1. AuBiTe2 (P3m1): GGA-PBEsol unit cell volume 141.8 Å³, number of formula units Z 1
2. SnGeTe$_{2}$ (P4/mmm, #123): PET-OMAD-S (machine-learned potential) unit cell volume 113.4 Å³, number of formula units Z 1
3. RbB$_{2}$F$_{7}$ (C2, #5): r²SCAN+rVV10 unit cell volume (Z = 2) 301.4 Å³, volume per atom 15.07 Å³
4. AgKF$_{3}$ (Pnma, #62): HSE unit cell volume 332.4 Å³, number of atoms in the cell 20, volume per atom 16.62 Å³
5. Ba$_{5}$B$_{29}$O$_{4}$ (C2, #5): r²SCAN unit cell volume 1636 Å³, number of atoms in the cell 152, volume per atom 10.76 Å³
6. Tl$_{2}$LuCa (P4/mmm, #123): r²SCAN unit cell volume 107.4 Å³, number of atoms in the cell 4
7. NaCsGeF$_{6}$ (P312, #149): PET-MAD-S 1.6 (machine-learned potential) unit cell volume 169.5 Å³, number of formula units Z 1
8. ScFeTe (F$\bar{4}$3m, #216): r²SCAN unit cell volume (Z = 4) 232.9 Å³
9. beta-AgI (P63mc): HSEsol unit cell volume 136.8 Å³, number of atoms in the cell 4, volume per atom 34.21 Å³
10. B$_{4}$PN$_{3}$ (Imm2, #44): DFT-LDA unit cell volume 166.7 Å³, number of atoms in the cell 16, volume per atom 10.42 Å³
11. TaWTi6C8 (P2/m): GFN1-xTB (tight binding) unit cell volume 151.2 Å³, number of formula units Z 1
12. ZnGe (Cm, #8): r²SCAN unit cell volume (8 atoms) 156.8 Å³, volume per atom 19.59 Å³